First-principles data

Q: What does r2SCAN give for Mn₂NbS₆ (space group C2/m)?
A: The density is 3.67 g/cm³, the energy above competing phases is 53 meV/atom, the cohesive energy is 4.28 eV/atom and the states at Fermi level is 0.31 per eV per atom.

Q: What does r2SCAN+U+rVV10 give for MnFe₂Cl₆ (space group Ibam)?
A: The volume is 22.1 Å³/atom.

Q: What does r2SCAN+rVV10 give for C₁₀H₆CoN₆NaO₈ (space group P1̄)?
A: The rms displacement along one axis at 298 K (Na) is 0.137 Å, the rms displacement along one axis at 298 K (Co) is 0.113 Å, the rms displacement along one axis at 298 K (C) is 0.133 Å, the rms displacement along one axis at 298 K (O) is 0.155 Å, the rms displacement along one axis at 298 K (N) is 0.131 Å and the rms displacement along one axis at 298 K (H) is 0.200 Å.

Task: estimate the HSE06 result for sulfur on the tungsten site (S_W) in WSeS (space group P3̄m1).
Answer: transition level above valence band (0/-1) 0.86 eV and transition level below conduction band (0/-1) 0.53 eV

Task: estimate the r2SCAN+rVV10 result for Ba₂SrYS₄ (space group P2/m).
Answer: mean Bader charge (Ba) 1.33 e, mean Bader charge (Sr) 1.48 e, mean Bader charge (Y) 1.95 e and mean Bader charge (S) -1.52 e

Task: estimate the r2SCAN result for body-centered cubic Hg.
Answer: states at the Fermi level per eV per atom of its element (Hg 5d) 0.002

Q: What does r2SCAN give for BaMg (space group P4/mmm)?
A: The lattice constant a is 4.389 Å, the lattice constant c is 4.353 Å, the density is 3.200 g/cm³ and the mean distance to the nearest neighbour is 3.791 Å.

Task: estimate the r2SCAN result for ZrTaGe₂Sb₂ (space group P4mm).
Answer: reflectance (450 nm) 55 %, reflectance (550 nm) 51 %, reflectance (633 nm) 49 % and reflectance (650 nm) 49 %

Task: estimate the HSE06 result for TaNbCN (space group Imm2) (remark: doubtful: it includes the strain energy of another functional's geometry).
Answer: formation energy -0.76 eV/atom

Q: What does optPBE-vdW give for Os₄Al (space group I4/m)?
A: The formation energy is 0.05 eV/atom.

Q: What does r2SCAN+rVV10 give for Al₂O₃(112̄0) (corundum type) with a CuZn(110) overlayer?
A: The spacing is 2.01 Å.

Q: What does r2SCAN+U give for RaSrMnAmO6 (space group F-43m)?
A: The volume is 14.0 Å³/atom.

Q: What does r2SCAN give for Sr₃TiFe₂O₉ (space group P4/mmm) ([110] axis strained uniaxially by -1.6%)?
A: The reflectance at 589 nm is 33.48 %, the refractive index at 589 nm is 2.790, the extinction coefficient at 589 nm is 1.553, the refractive index at 193 nm is 1.449 and the extinction coefficient at 193 nm is 0.765.

Task: estimate the DD-RSH-CAM result for interstitial C in HfSiO4 (space group I41/amd) (remark: further charges may be stable).
Answer: transition level above valence band (-1/-2) 5.81 eV and transition level below conduction band (-1/-2) 3.10 eV

Q: What does r2SCAN+rVV10 give for melt-quenched amorphous Zn–W–In–O (30.5 at.% Zn, 8.2 at.% W, 2.5 at.% In and 58.8 at.% O) (remark: a learned potential made the glass; this method failed its lab check; its conductivities tend to be low)?
A: The Allen-Feldman thermal conductivity (600 K) is 0.660 W/(m K).

Task: estimate the PBEsol result for Y4Au3Li (space group P4/mmm).
Answer: lowest optical phonon at the zone centre (negative if imaginary) 39.04 cm⁻¹

Task: estimate the r2SCAN+rVV10 result for Ge₂SbSe₃ (space group P2₁/m).
Answer: electrons per atom (filled shells, Se 4p) 4.3 and band centre from the Fermi level (filled shells, Se 4p) -3.18 eV

Q: What does r2SCAN give for KNbO₃ (space group Amm2) (remark: signs depend on the cell's orientation)?
A: The second-harmonic coefficient (d33) is 18.6 pm/V, the second-harmonic coefficient (d32) is 12.4 pm/V and the second-harmonic coefficient (d31) is 8.31 pm/V.

Q: What does HSE06 give for Cd₂TeSe (1 0 0) (space group P4̄m2) (CdSe termination above CdTe, from the bulk band edges)?
A: The surface electron affinity is 4.50 eV.

Q: What does r2SCAN give for Ba₂Au₇Bi (space group P4̄m2)?
A: The volume is 25.3 Å³/atom.

Task: estimate the r2SCAN+U with independent particles and r2SCAN+U's gap, at 589 nm result for NiAs2O4 (space group P42/mbc).
Answer: birefringence at 589 nm, if that lies below the direct gap 0.108 and refractive index at 589 nm, if that lies below the direct gap 2.16

Task: estimate the r2SCAN+U result for Li₂CoGeO₄ (space group Pc).
Answer: mean Bader basin volume (Li) 3.0 Å³, mean Bader basin volume (Co) 11.2 Å³, mean Bader basin volume (Ge) 7.8 Å³ and mean Bader basin volume (O) 15.5 Å³

Task: estimate the HSE06+BSE result for C₁₀H₁₈Br₂N₄S₂Sn (space group P1̄) ([010] axis strained uniaxially by +2.4%) (remark: doubtful: the cells may differ in a second way, such as a distortion that only some of them made, so their differences needn't come from the stated change).
Answer: binding energy of the lowest direct exciton 1.181 eV and energy of the lowest bright exciton 3.446 eV

Q: What does r2SCAN give for Mg3PdZn2 (space group P4/mmm)?
A: The interband ε2 (0.5 eV) is 60, the interband ε2 (0.75 eV) is 67, the interband ε2 (1 eV) is 63, the interband ε2 (1.25 eV) is 44, the interband ε2 (1.5 eV) is 39 and the interband ε2 (2 eV) is 11.